formula & symmetry & system & theory & remark & result & measured \\
\hline
thulium oxyiodide & P4/nmm & - & r²SCAN+rVV10 & 4f levels left out & energy above hull 0.0 meV/atom; density 7.63 g/cm³; formation energy with spin-orbit coupling -3.077 eV/atom & - \\
Sc5BiSiSe3S2 & Cm & - & PET-OMat-S (machine-learned potential) & - & energy of formation -1.3 eV/atom & - \\
AlSrSiN$_3$ & Cc & - & r²SCAN+rVV10 & - & density 4.21 g/cm³; energy above competing phases 1 meV/atom; cohesive energy 5.68 eV/atom & AlSrSiN3 (orthorhombic, Cmc21): density = 4.145 g/cm³ (calculated from X-ray cell) \\
CsB$_4$H & I4/mmm & - & r²SCAN+rVV10 & - & net moment 0.0 μB/atom & - \\
CeScSi-type TiGdGe & - & - & r²SCAN & - & field gradient Vzz (Gd) -1.85 ×10²¹ V/m²; field gradient's asymmetry (Gd) 0.00; quadrupole coupling size (Gd) 56.9 MHz; highest NQR line (Gd) 28.5 MHz; field gradient Vzz (Ti) 0.67 ×10²¹ V/m²; field gradient's asymmetry (Ti) 0.27 & - \\
Au$_5$Pd$_2$Mn & Pbam & - & r²SCAN & - & quadrupole coupling size (Pd) 37.7 MHz; highest NQR line (Pd) 11.3 MHz & - \\
Ga$_2$ZnAgBa & I$\bar{4}$m2 & - & r²SCAN & - & colour CIELAB (L*) 80; colour CIELAB (a*) -2; colour CIELAB (b*) 0.00; colour CIELAB (C*) 2 & - \\
Ta2Re2STe7 & P3m1 & - & r²SCAN & - & theoretical band gap 0.0 eV & - \\
Cu$_2$PdMg$_3$Y$_3$ & P$\bar{6}$2m & - & r²SCAN & - & plasma energy 3.7 eV; root mean square Fermi speed 0.35 ×10⁶ m/s; coupling weighted logarithmic mean phonon energy 11 meV; coupling weighted root mean square phonon energy 14 meV; lambda times mean square phonon energy 110 meV²; phonon energy below which half of lambda lies 12 meV & - \\
WCr$_3$Sb$_8$ & P422 & biaxially strained by -1.2% in the (110) plane & GGA-PBEsol & - & density of states within about 0.4 eV of the Fermi level 0.655 states/eV per atom; spin polarisation near the Fermi level 20.20 %; largest spin moment on one atom 2.765 μB; energy relative to the unstrained cell 3.779 meV/atom; mean in-plane stress, positive in tension -2.509 GPa & - \\
GaIn$_3$Se$_4$ & R3m & uniaxial [11$\bar{2}$0] strain of +1.6%, laterally clamped & rVV10 & - & energy relative to the unstrained cell 1.469 meV/atom; uniaxial stress, positive in tension 0.985 GPa & - \\
Sn$_3$I$_4$Br$_2$ & P$\bar{3}$m1 & - & r²SCAN+rVV10 shifted to the HSE06 gap & - & theoretical onset above band gap 0.37 eV; onset of direct absorption at 10 per μm 3.29 eV; direct absorption at 589 nm 0.00 per μm; efficiency of an ideal solar cell 0.5 μm thick by direct absorption 10.9 % & - \\